compound  space group  case  theory  result
Ba₃SrS₄  Cmmm, orthorhombic  -  r2SCAN+rVV10  mean Ba on-site force constant 79 N/m; mean Sr on-site force constant 66 N/m; mean S on-site force constant 66 N/m
Cd₇BeS₆Se₂  P3m1, trigonal  (11-20)-plane biaxial strain: -1%  MACE-MPA-0 (machine-learned potential)  total energy per atom referenced to zero strain 1.146 meV atom⁻¹; mean in-plane normal stress in the tension-positive convention -0.703 GPa
Tl₂HgTeSe  P2₁/m, monoclinic  -  r2SCAN+rVV10  Tl 6s orbital occupancy per atom 1.8; centre of gravity of the occupied Tl 6s states with respect to the top of the valence band -4.78 eV; Tl 6p orbital occupancy per atom 1.1; Hg 5d orbital occupancy per atom 9.9; centre of gravity of the occupied Hg 5d states with respect to the top of the valence band -6.99 eV; Te 5s orbital occupancy per atom 1.8
sodium tellurate(IV) (Na₂TeO₃)  P2₁/c, monoclinic  T = 300 K  r²SCAN  third-order force as a percentage of the second-order force for classical thermal displacements 19; four-phonon share of heat-carrying phonon scattering in per cent 13; coherences' conductivity κ_C as a percentage of total lattice thermal conductivity 17
MgZr₂Pd₉  P4/mmm, tetragonal  -  r²SCAN  volume-normalized absorption cross section of a small nanosphere in water (400–700 nm) 9.7 μm²/μm³; volume-normalized absorption cross section of a small nanosphere in water (700–1350 nm) 2.8 μm²/μm³
SrHg₂Ga₂  I4/mmm, tetragonal  -  PBEsol  lowest optical phonon frequency at Γ (imaginary shown as negative) 26.99 cm-1
MgAu4Sn  F-43m  -  LDA  K_0 135 GPa
P63/mmc V2AlC(10-10) on Pnma PtSi(101)  -  -  r2SCAN+rVV10  separation work 2.35 J/m²; shortest nearest-neighbour distance across the interface 1.92 Å; contact potential difference V_CPD -0.74 eV